DFT results

With r²SCAN, we obtain for orthorhombic Zn8Rh3Ca3 [No. 71] a volume-normalized absorption cross section of a small nanosphere in water (400–700 nm) of 20 μm²/μm³ and a volume-normalized absorption cross section of a small nanosphere in water (700–1350 nm) of 4.4 μm²/μm³.
Calculations on rhombohedral Ni2Y2Se [No. 166] with r²SCAN yield a modulus of rigidity of 36.3 GPa, an E of 96.3 GPa, a Poisson's ratio ν of 0.33, a ρ of 6.13 g/cc, a B of 91.6 GPa and a universal anisotropic index of 0.37.
Calculations on hexagonal Pd6Sr2P3 [No. 189] with r²SCAN (remark: metallic, and in good metals electrons carry most of the heat) yield a B/G of 2.39, a longitudinal sound velocity of 4.79 km/s, a transverse sound velocity of 2.48 km/s, an average speed of sound of 2.78 km/s, a Θ_D of 315 K and a minimum lattice thermal conductivity of 0.79 W/m-K.
Calculations on Sc2IrAl3 [P63/mmc] with r²SCAN yield an Im ε_inter at ħω = 0.5 eV of 45, an Im ε_inter at ħω = 0.75 eV of 43, an Im ε_inter at ħω = 1 eV of 37, an Im ε_inter at ħω = 1.25 eV of 27, an Im ε_inter at ħω = 1.5 eV of 25 and an Im ε_inter at ħω = 2 eV of 24.
With LDA, we obtain for tetragonal AlAgCa2Te4 [No. 121] an E_form of -0.77 eV/atom.
Calculations on K2NaGa3F12 [R-3m] with r²SCAN yield a splitting of the top two valence bands of 0.00 eV.
With Boltzmann equation in r²SCAN+rVV10, we obtain for rhombohedral Sn5Te6 [No. 166] (remark: without scattering by electrons; metallic, and in good metals electrons carry most of the heat; the lattice part leaves out scattering by electrons, so may be too high) an electronic thermal conductivity at 300 K from the Wiedemann–Franz law (r2SCAN) of 6.70 W/m-K and an isotropic average of the lattice thermal conductivity tensor at 300 K (Boltzmann transport, r2SCAN meta-GGA) of 1.63 W/m-K.
With HSE06, we obtain for orthorhombic ZrO2 [No. 29] (biaxially strained by +3% in the (010) plane) an electron band mass of 1.27 m0.
Calculations on orthorhombic GaLaSi [No. 51] with r²SCAN yield a ħω_p of 2.97 eV, an rms electron group velocity at E_F of 5.71 ×10⁵ m/s, a ρ_0 × λ of 34.1 ×10⁻¹⁶ Ω m², a smallest intraband plasma frequency of 2.10 eV, a largest principal plasma frequency of 3.70 eV and a best-axis ρλ of 23.4 ×10⁻¹⁶ Ω m².
With r²SCAN, we obtain for NbP [I41md] a density of electronic states at ε_F of 0.054 per eV per atom.
With r²SCAN, we obtain for hexagonal AuZrMg [No. 194] an Im ε_inter at ħω = 0.5 eV of 62, an Im ε_inter at ħω = 0.75 eV of 37, an Im ε_inter at ħω = 1 eV of 18, an Im ε_inter at ħω = 1.25 eV of 13, an Im ε_inter at ħω = 1.5 eV of 14 and an Im ε_inter at ħω = 2 eV of 21.
Calculations on monoclinic CaSbS2Br [No. 12] with r²SCAN+rVV10 yield an electron band mass of 0.47 m0.
Calculations on MnAu3Sn4 [P-3m1] with r²SCAN yield an E_form of -0.13 eV/atom.
With r²SCAN+rVV10, we obtain for monoclinic C14H10CdN12S2 [No. 15] an E_form of 0.08 eV/atom.
Calculations on RbAgAl2Cl8 [P-3] with r²SCAN+rVV10 yield an energy above the convex hull of 0.0 meV/atom, an atomisation energy per atom of 3.62 eV/atom and a ρ of 2.80 g/cc.
With r²SCAN+SOC, we obtain for orthorhombic Ba2OI2 [No. 72] a SOC-induced valence-band spin splitting of 0.00 meV, a VB spin-splitting coefficient α of 0.00 eV Å, a spin splitting of the conduction band of 0.00 meV and a conduction-band spin-splitting coefficient α of 0.00 eV Å.
Calculations on AlB2-type MoB2 with HSE06 yield a mean density of states in a window of roughly ±0.4 eV centred on E_F of 0.395 states/eV per atom.
With r²SCAN, we obtain for tetragonal BiInAu4Sb2 [No. 139] an elastic stiffness constant C11 of 171 GPa, an elastic stiffness constant C12 of 38.6 GPa, an elastic stiffness constant C13 of 42.7 GPa, an elastic stiffness constant C33 of 169 GPa, an elastic stiffness constant C44 of 7.2 GPa and an elastic stiffness constant C66 of 7.6 GPa.
Calculations on Mn2Ca3Ge3O12 garnet [No. 88] with r²SCAN+U yield an electron band mass of 13.00 m0.
Calculations on PdSi on Cd2SeTe(110) with r²SCAN yield an interface energy E_int of 0.598 J/m^2.
With r²SCAN, we obtain for orthorhombic perovskite ScNdO3 (remark: 4f levels left out) a bandgap pressure coefficient α_P of 11.7 meV/GPa, a theoretical band-gap deformation potential dE_g/d ln V of -2.03 eV, a theoretical a_V (lowest direct gap) of -2.03 eV and a B of 174 GPa.
With DD-r²SCANH with spin-orbit coupling, we obtain for monoclinic HgCu2SiSeS3 [No. 8] a bandgap difference (lowest direct − fundamental, DD-r2SCANH) of 0.00 eV.
Calculations on I41/amd ZrSiO4(100) on P63mc CdBr2(0001) [4H polytype] with r²SCAN+rVV10 with HSE06 band edges yield a valence band lineup (ZrSiO4 measured from CdBr2) of -1.01 eV and a conduction band lineup (ZrSiO4 measured from CdBr2) of 1.59 eV.
With r²SCAN, we obtain for monoclinic K3HS2O8 [No. 15] a bandgap pressure coefficient α_P of 163 meV/GPa, a theoretical band-gap deformation potential dE_g/d ln V of -4.71 eV, a theoretical a_V (lowest direct gap) of -4.71 eV and a B of 28.9 GPa.